Sn3As2P in I4/mmm by r²SCAN => width of hyperbolic range 0.00 eV, mean interband ε2 from 800 to 2500 nm 4.7
AgMn4S8 in F-43m by r²SCAN => states at the Fermi level 0.33 per eV per atom
V2OF7 in Cm by r2SCAN+U+rVV10 => Curie Weiss temperature -0.76 K
NiP4O12 in C2/c by r2SCAN+U => shear modulus 27.1 GPa, Young's modulus 66.2 GPa, Poisson ratio 0.22, density 2.92 g/cm³, hydrostatic bulk modulus 33.5 GPa, universal anisotropy index 1.9
CaAgZnF6 in P42nm by HSE => sizes of the largest moments within atomic spheres (Ag) 0.64 μB
LaCrAl4 in Pmma by r²SCAN => calculated band gap 0.0 eV
C12H4Cl3O5S5 in P-1 by r2SCAN+rVV10 => nearest neighbours (C–H) 1.08 Å, nearest neighbours (C–O) 1.21 Å, nearest neighbours (C–C) 1.34 Å, nearest neighbours (O–S) 1.44 Å, nearest neighbours (C–Cl) 1.69 Å, nearest neighbours (C–S) 1.71 Å
TaCoIr in C2/m by r²SCAN => magnetic moment 0.5 μB per atom
beta-cupric pyrophosphate in C2/m by r²SCAN => elastic constant (C11) 115 GPa, elastic constant (C12) 44.1 GPa, elastic constant (C13) 74.2 GPa, elastic constant (C22) 284 GPa, elastic constant (C23) 133 GPa, elastic constant (C33) 222 GPa
NbSn2 on top of InGaP2 (110) by r2SCAN with HSE06 band edges (remark: this method failed its lab check) => electron barrier 0.90 eV, hole barrier 0.83 eV
ordered Zn0.5Hg0.5S0.25Te0.75 in R3m by DFT-LDA => calculated band gap 0.0 eV
LaPS4 in I41/acd, magnesium substitutional on lanthanum, on the 8a site, fractional coordinates 0, 0.25, 0.38 by r2SCAN+rVV10 with HSE06 band edges => zero phonon line (electron capture at charge 0) 2.52 eV, relaxation energy (electron capture at charge 0) 0.57 eV, mean phonon energy (electron capture at charge 0) 32 meV, lower bound on the Huang Rhys factor (electron capture at charge 0) 17.4, classical barrier to nonradiative capture (electron capture at charge 0) 1.70 eV, emission peak if radiative (electron capture at charge 0) 1.96 eV
Ca4PtAu in P4/mmm by r²SCAN => electrons per atom (filled shells, Pt 5d) 9.6, band centre from the Fermi level (filled shells, Pt 5d) -3.22 eV, electrons per atom (filled shells, Au 5d) 9.9, band centre from the Fermi level (filled shells, Au 5d) -5.10 eV
ScZr3 in P4/mmm, on the lattice of YZr3 by r2SCAN-L => density of states within about 0.2 eV of the Fermi level 1.527 states/eV per atom, mean Fermi velocity 2.154 10⁵ m/s
3R-molybdenum(IV) selenide, uniaxial strain ε = -2% along [0001] by HLE17 => hole mass (harmonic mean over directions) 1.032 m_e; vs expt.: MoSe2 (phase not stated): hole mass = 0.67 m_e (monolayer, spin-resolved, lighter of two spin-split valence bands)
EuCuAs in P63/mmc by r²SCAN => quadrupole coupling size (Cu) 44.4 MHz, highest NQR line (Cu) 22.2 MHz, field gradient Vzz (As) -4.98 ×10²¹ V/m², field gradient's asymmetry (As) 0.00, quadrupole coupling size (As) 37.5 MHz, highest NQR line (As) 18.7 MHz
BiInS2 in C2/m by r2SCAN+rVV10 => highest mode slope 8.1 cm-1/GPa, highest mode Gruneisen parameter 1.12, bulk modulus 45 GPa
zirconium(IV) sulfide in P63mc, (0001) in-plane biaxial strain of -4.5% by DFT-LDA => energy relative to the unstrained cell 51.56 meV/atom, mean in-plane stress, positive in tension -9.322 GPa
ordered ScGa0.5Al0.5 (111) in Fm-3m by r2SCAN+rVV10 => work function 3.9 eV
BaGa2Cl8 in P2/c by r2SCAN+rVV10 => hole mass (along b) 4.2 m_e, hole mass (at 7° from the normal to the ab plane) 6.0 m_e, hole mass (at 7° from a) 20 m_e
PdCoO2 (01-12) [R-3m]/BaTiO3 (110) [P4mm] stack by r2SCAN+rVV10 => shortest distance across 1.88 Å, interface dipole 1.28 eV
Zr2Ni4GaSb in P-3m1 by HSE => volume 15 Å³ per atom
Ni4AuSe8 in F-43m by r²SCAN => unscreened plasma energy of free electrons 2.52 eV, lowest plasmon 4.78 eV, width of clear window above plasmon 0.00 eV, plasmonic quality −ε1/ε2 at 633 nm 0.11, sunlight absorbed by an opaque piece 47 %, daylight through a 10 nm film 35 %
Mn2CuGa in P4/mmm by GGA-PBEsol => lattice constant a 3.711 Å, lattice constant c 3.597 Å, density 8.150 g/cm³, mean distance to the nearest neighbour 2.584 Å
YPdGa in Pnma by isotropic Eliashberg theory in r2SCAN => superconducting temperature by isotropic Eliashberg theory in r2SCAN 0.9 K
Ba3SnN in Pm-3m by r2SCAN+rVV10 => absorption of a small sphere in water (400 to 700 nm) 15 μm²/μm³, absorption of a small sphere in water (700 to 1350 nm) 13 μm²/μm³
Ni5SnAs in P4/mmm by r²SCAN => shear modulus 54.8 GPa, Young's modulus 149 GPa, Poisson ratio 0.36, density 9.03 g/cm³, hydrostatic bulk modulus 179 GPa, universal anisotropy index 0.32
CuBSe2 in Pna21, copper self-interstitial by r2SCAN with HSE06 band edges (remark: further charges may be stable) => transition level above valence band (+1/0) 1.68 eV, transition level below conduction band (+1/0) 0.93 eV
MnCo2AuN in P4/mmm by HSE => formation energy -0.3 eV per atom
Zr3Ni8Pt in R3m by r²SCAN => states at the Fermi level 0.67 per eV per atom
MgFePd6 in P4/mmm by r²SCAN => nearest neighbours (Fe–Pd) 2.71 Å, nearest neighbours (Pd–Pd) 2.71 Å, nearest neighbours (Mg–Pd) 2.76 Å
Ti3MoN4 in Pm-3m by r²SCAN => states at the Fermi level 0.56 per eV per atom